Computed values

| Crystal | Symmetry | Method | Conventional cell volume [Å³] | Number of atoms in the cell |
|---|---|---|---|---|
| Si5N2Te2Cl10 | P1 | PBE+D3 | 554.6 | 19 |